r²SCAN+U gives Ca2TaMoO6 (P21/c) (at 300 K) a phonon frequency below which 50% of the heat is carried for a grain size of 100 nm of 84 cm^-1 and a phonon frequency below which 90% of the heat is carried for a grain size of 100 nm of 291 cm^-1.

r2SCAN predicts that YVOSe2 (C2/m) (at 300 K) has a phonon frequency below which 50% of the heat is carried for a grain size of 100 nm of 74 cm^-1 and a phonon frequency below which 90% of the heat is carried for a grain size of 100 nm of 166 cm^-1.

r2SCAN predicts that half-Heusler ScPtBi (at 300 K) has a phonon frequency below which 50% of the heat is carried for a grain size of 100 nm of 58 cm^-1 and a phonon frequency below which 90% of the heat is carried for a grain size of 100 nm of 122 cm^-1.

r2SCAN gives alpha-AgCuPO4 (at 300 K) a phonon frequency below which 50% of the heat is carried for a grain size of 100 nm of 50 cm^-1 and a phonon frequency below which 90% of the heat is carried for a grain size of 100 nm of 234 cm^-1.

r²SCAN+rVV10 predicts that Rb2CuVS4 (Fddd) (at 300 K) has a phonon frequency below which 50% of the heat is carried for a grain size of 100 nm of 47 cm^-1 and a phonon frequency below which 90% of the heat is carried for a grain size of 100 nm of 153 cm^-1.

r²SCAN+U predicts that ZnMnF6 (R-3) (at 300 K) has a phonon frequency below which 50% of the heat is carried for a grain size of 100 nm of 71 cm^-1 and a phonon frequency below which 90% of the heat is carried for a grain size of 100 nm of 185 cm^-1.

r2SCAN predicts that SrPt(BO3)2 (R-3) (at 300 K) has a phonon frequency below which 50% of the heat is carried for a grain size of 100 nm of 84 cm^-1 and a phonon frequency below which 90% of the heat is carried for a grain size of 100 nm of 182 cm^-1.

r²SCAN+U predicts that Sr2CoNbO6 (Fm-3m) (at 300 K) has a phonon frequency below which 50% of the heat is carried for a grain size of 100 nm of 149 cm^-1 and a phonon frequency below which 90% of the heat is carried for a grain size of 100 nm of 373 cm^-1.

r2SCAN predicts that Ca2PtO4 (Pbam) (at 300 K) has a phonon frequency below which 50% of the heat is carried for a grain size of 100 nm of 122 cm^-1 and a phonon frequency below which 90% of the heat is carried for a grain size of 100 nm of 301 cm^-1.

r2SCAN predicts that BaInIO6 (P312) (at 300 K) has a phonon frequency below which 50% of the heat is carried for a grain size of 100 nm of 60 cm^-1 and a phonon frequency below which 90% of the heat is carried for a grain size of 100 nm of 216 cm^-1.

r²SCAN+rVV10 gives Y2SiCl2 (P-3m1) (at 300 K) a phonon frequency below which 50% of the heat is carried for a grain size of 100 nm of 82 cm^-1 and a phonon frequency below which 90% of the heat is carried for a grain size of 100 nm of 169 cm^-1.

r2SCAN gives RuTa2O7F (Cmmm) (at 300 K) a phonon frequency below which 50% of the heat is carried for a grain size of 100 nm of 107 cm^-1 and a phonon frequency below which 90% of the heat is carried for a grain size of 100 nm of 300 cm^-1.

r2SCAN gives MgUB2O7 (Pbcm) (at 600 K) a phonon frequency below which 50% of the heat is carried for a grain size of 100 nm of 58 cm^-1 and a phonon frequency below which 90% of the heat is carried for a grain size of 100 nm of 272 cm^-1.

r²SCAN+rVV10 gives NaErCl4 (P2/c) (at 300 K) a phonon frequency below which 50% of the heat is carried for a grain size of 100 nm of 31 cm^-1 and a phonon frequency below which 90% of the heat is carried for a grain size of 100 nm of 113 cm^-1.

r2SCAN gives MgBe2N2 (P-3m1) (at 600 K) a phonon frequency below which 50% of the heat is carried for a grain size of 100 nm of 290 cm^-1 and a phonon frequency below which 90% of the heat is carried for a grain size of 100 nm of 562 cm^-1.

r²SCAN+rVV10 gives Sr2SeS (R-3m) (at 300 K) a phonon frequency below which 50% of the heat is carried for a grain size of 100 nm of 78 cm^-1 and a phonon frequency below which 90% of the heat is carried for a grain size of 100 nm of 129 cm^-1.